First-principles data

## MgPd6SnB (space group P4/nmm)
r2SCAN results
net magnetic moment: 0.0 μB/atom

## DyCuSi (dysprosium copper silicide) (space group P63/mmc, hexagonal)
r2SCAN results
remark: 4f moments left out
net magnetic moment: 0.0 μB/atom

## CsFeHfTe4 (space group Cm)
r2SCAN results
net magnetic moment: 0.0 μB/atom

## Ca3CrN4 (calcium chromium nitride) (space group P-421c, tetragonal)
r2SCAN results
net magnetic moment: 0.0 μB/atom

## Zr2Pt2InSb (zirconium platinum indium antimonide) (space group P-4m2, tetragonal)
r2SCAN results
net magnetic moment: 0.0 μB/atom

## Ba2MgHgO4 (barium magnesium mercury oxide) (space group P4/mmm, tetragonal)
r2SCAN+rVV10 results
net magnetic moment: 0.0 μB/atom

## Cs2CuHg2O4 (space group P-1)
r2SCAN+rVV10 results
net magnetic moment: 0.0 μB/atom

## ThRhAlSi (space group Cmcm)
r2SCAN results
net magnetic moment: 0.0 μB/atom

## LaCeSi2 (lanthanum cerium silicide) (space group Pmc21, orthorhombic)
r2SCAN results
net magnetic moment: 0.5 μB/atom

## (PO2I2)(P2I5) (space group P1, triclinic)
optB86b-vdW results
net magnetic moment: 0.0 μB/atom

## La2MoO6 (lanthanum molybdenum oxide) (space group Fm-3m, cubic)
PBE results
net magnetic moment: 0.0 μB/atom

## MgHBr (space group R-3m, rhombohedral)
r2SCAN results
net magnetic moment: 0.0 μB/atom

## intermetallic BaBi (space group P63/mmc, hexagonal)
PBE results
net magnetic moment: 0.0 μB/atom

## CuGaSi2P4 (space group Pmn21, orthorhombic)
r2SCAN results
net magnetic moment: 0.0 μB/atom

## SrGeN2 (space group P21/c, monoclinic)
PBE results
net magnetic moment: 0.0 μB/atom

## intermetallic RhIr (space group C2/m, monoclinic)
r2SCAN results
net magnetic moment: 0.0 μB/atom

## ZrBeB4 (space group Cmmm)
PBE results
net magnetic moment: 0.0 μB/atom

## ZrIrB (zirconium iridium boride) (space group P-62m, hexagonal)
r2SCAN results
net magnetic moment: 0.0 μB/atom

## B3O3N (space group P63/m)
PBE results
net magnetic moment: 0.0 μB/atom

## intermetallic Nb2Ni3Ga (space group P63/mmc, hexagonal)
r2SCAN results
net magnetic moment: 0.4 μB/atom

## intermetallic LaPt2Be3 (space group P6/mmm, hexagonal)
r2SCAN results
net magnetic moment: 0.0 μB/atom

## intermetallic Y3Al (space group P63/mmc, hexagonal)
PBE results
net magnetic moment: 0.0 μB/atom

## Ta2Ge (space group Pnma)
PBE results
net magnetic moment: 0.0 μB/atom

## PdF2 (space group Cmmm)
r2SCAN results
net magnetic moment: 0.0 μB/atom

## LaGeSi (space group P-3m1, trigonal)
LDA results
net magnetic moment: 0.0 μB/atom

## intermetallic EuIrGa2 (space group Cmcm, orthorhombic)
r2SCAN results
net magnetic moment: 1.7 μB/atom

## KSbF6 (space group P312)
PBEsol results
net magnetic moment: 0.0 μB/atom

## Li2Mn2O5 (lithium manganese oxide) (space group C2/m, monoclinic)
r2SCAN+U results
remark: the magnetic order is undecided
net magnetic moment: 0.7 μB/atom

## cubic NiP2 (space group Pa-3)
r2SCAN results
net magnetic moment: 0.0 μB/atom

## PbO2 (space group P-62c)
PBE results
net magnetic moment: 0.0 μB/atom

## Pd11Tl5 (space group P4/mmm)
r2SCAN results
net magnetic moment: 0.0 μB/atom

## intermetallic Lu3NiGa5 (space group P-62m, hexagonal)
r2SCAN results
net magnetic moment: 0.0 μB/atom